## RbNaMg2As2 in P4mm, tetragonal
r2SCAN+rVV10 shifted to the HSE06 gap results
computed absorption onset relative to the band gap: 0.10 eV
direct absorption onset at α = 10 μm⁻¹: 2.73 eV
direct optical absorption coefficient α at λ = 589 nm: 4.6 per μm
theoretical maximum power conversion efficiency of a 0.5 μm thick solar cell from direct absorption: 27.6 %

## Ti2PtCu in P4/mmm, tetragonal
r²SCAN results
Im ε_inter at ħω = 0.5 eV: 78
Im ε_inter at ħω = 0.75 eV: 42
Im ε_inter at ħω = 1 eV: 36
Im ε_inter at ħω = 1.25 eV: 28
Im ε_inter at ħω = 1.5 eV: 23
Im ε_inter at ħω = 2 eV: 15

## amorphous Si73Mg27 oxide
r2SCAN with HSE06's shift results
remark: a learned potential made the glass
computed E_Tauc: 6.467 eV
optical constant n at 633 nm: 1.520

## Ta3B2 in P4/mbm, tetragonal, valence-band holes
r2SCAN + SOC results
remark: The undoped crystal's own electrons and holes change the coefficient by 10 μV/K or more up to 10²¹ per cm³ at 300 K, up to 10²¹ at 600 K and up to 10²¹ at 900 K, and the second set's often at heavier doping and lower temperature too. Those values hang on the overlap, and on giving electrons and holes the same relaxation time. r2SCAN can close a real gap
maximum power factor divided by relaxation time at 300 K: 0.92 ×10¹⁰ W/(m K² s)
maximum power factor divided by relaxation time at 600 K: 4.5 ×10¹⁰ W/(m K² s)
maximum power factor divided by relaxation time at 900 K: 9.2 ×10¹⁰ W/(m K² s)

## TiTa11WSi3B14 in Pmmn, orthorhombic
r²SCAN results
modulus of rigidity: 223 GPa
Young's modulus: 531 GPa

## Ba8IrPt2Au in Cmmm, orthorhombic
r²SCAN results
real relative permittivity (n² − k²) at 633 nm: -3.6
imaginary part of the dielectric function at 633 nm: 9.1

## C13H10Ag3As2NO5 in P-1, triclinic
HSE results
computed monolayer bandgap E_g: 3.53 eV

## HfZr3Al8 in P3m1, trigonal
r²SCAN results
Hf 5d contribution to N(E_F) in states per eV per Hf atom: 0.65
Zr 4d contribution to N(E_F) in states per eV per Zr atom: 0.74
Al 3p contribution to N(E_F) in states per eV per Al atom: 0.048

## Y2CoAl4Ge2 in I4/mmm, tetragonal
r²SCAN results
free-carrier plasma frequency: 2.99 eV
r.m.s. Fermi speed: 5.58 ×10⁵ m/s
resistivity–mean free path product (ρλ): 31.4 ×10⁻¹⁶ Ω m²
minimum plasma frequency: 1.56 eV
largest principal value of ω_p: 3.49 eV
ρλ along the most favorable axis: 22.9 ×10⁻¹⁶ Ω m²

## Co(111) (Fm-3m) deposited on La2O2Te(103) (I4/mmm)
r2SCAN+rVV10 results
remark: this method failed a lab check: work of separation
work per unit area to separate the interface into two free surfaces: 1.60 J/m²

## Sc2InAl2N5 in Imm2, orthorhombic
HSE12 results
computed band gap: 2.98 eV

## NaSr3RuO6 in R-3c, rhombohedral, (01-12) slab
r²SCAN results
surface formation energy: 1.15 J/m²

## La3CuAl3Si2 in P31m, Ga substituting for Si, 1 in 6
GGA-PBEsol results
ΔE_sub: 0.30 eV

## Sc4GaCBi in Cmcm, orthorhombic
r²SCAN results
DOS at the Fermi level: 0.10 per eV per atom

## SbInO3 in Pnma
GGA-PBEsol results
average electron effective mass: 0.62 m₀

## ZnScSe2 in R-3m, rhombohedral, on the lattice of MgScSe2
LDA results
mean density of states in a window of roughly ±0.2 eV centred on E_F: 0.578 states/eV per atom
Fermi velocity averaged over the Fermi surface: 3.092 10⁵ m/s

## Cs2KBiF6 in Fm-3m, cubic
r²SCAN results
elastic tensor component C11: 70.9 GPa
elastic tensor component C12: 13.5 GPa
elastic tensor component C44: 9.6 GPa

## Bi3O5 in P-1, triclinic
r²SCAN results
remark: has imaginary modes; without LO-TO splitting
highest phonon wavenumber at q = 0 (without LO–TO splitting): 598 cm⁻¹

## alpha-SnSe
SCAN results
elastic stiffness c33: 30.6 GPa
elastic stiffness c44: 29.2 GPa
elastic stiffness c66: 14.5 GPa

## La2CoPdO6 in P2_1/c, monoclinic
r2SCAN+U results
bulk modulus divided by modulus of rigidity: 2.76
compressional wave velocity: 5.78 km/s
transverse sound velocity: 2.86 km/s
average acoustic velocity: 3.21 km/s
Debye temperature θ_D: 412 K
κ_L,min: 1.2 W/mK

## K2PuCl6 in C2/m
r2SCAN+U results
average Bader charge of K: 0.89 e
average Bader charge of Pu: 2.27 e
average Bader charge of Cl: -0.68 e

## Y2CuGa in Fm-3m, cubic
HSE results
wavenumber of the lowest-lying optical phonon at the Brillouin zone centre (negative if imaginary): 78.56 cm⁻¹

## La4GeP2S in P2/m, monoclinic
r2SCAN+rVV10 results
small-sphere absorption in water over the 400–700 nm range: 14 μm²/μm³
small-sphere absorption in water over the 700–1350 nm range: 8.4 μm²/μm³

## (InxAl1−x)2O3 (x = 0.104) in R-3c, rhombohedral, chemically disordered alloy
r²SCAN results
volume per atom: 8.9 Å³ per atom

## AgCuSbO4 in Imma
r2SCAN+U results
Sb 5p electron count per atom (filled states): 1.1
mean energy of the filled antimony 5p states measured from the valence band edge: -5.84 eV
O 2p electron count per atom (filled states): 5.1
mean energy of the filled oxygen 2p states measured from the valence band edge: -3.89 eV

## Sr3YTi2O9 in P-3m1, trigonal
r²SCAN results
zz component of the Y electric-field-gradient tensor in its principal axis system: -6.77 ×10²¹ V/m²
asymmetry parameter η of the Y EFG tensor: 0.00
zz component of the Ti electric-field-gradient tensor in its principal axis system: 0.89 ×10²¹ V/m²
asymmetry parameter η of the Ti EFG tensor: 0.00
magnitude of C_Q(Ti): 5.33 MHz
highest-frequency Ti NQR line: 1.14 MHz

## V2CS in P63/mmc
r²SCAN results
total magnetic moment per atom: 0.00 μB/atom

## K3SnSb3 in Cm, monoclinic
r2SCAN+rVV10 results
distance between nearest antimony atoms: 2.87 Å
NN Sn–Sb separation: 2.87 Å
NN K–Sn separation: 3.54 Å
NN K–Sb separation: 3.56 Å

## Fddd Sc2S3(001) on Fm-3m K2Pt(110)
r2SCAN+rVV10 results
work per unit area to separate the interface into two free surfaces: 1.17 J/m²
shortest interatomic distance across the interface: 2.51 Å
interfacial dipole: 2.32 eV

## LaPu2N4 in Cmc2_1, orthorhombic
r²SCAN results
average electron effective mass: 1.20 m₀

## C10H16Cl6 in C2/c, monoclinic
r2SCAN+rVV10 shifted to the HSE06 gap results
refractive index n_c at 589 nm: 1.61
refractive index at 589 nm for light polarized along a: 1.70
refractive index n along [010] at λ = 589 nm: 1.72

## Ag3OsBr2Cl6 in C2/m, monoclinic, 189Os Mössbauer parameters
r2SCAN+rVV10 results
Os IS (vs. 189Ir source): 0.70 mm/s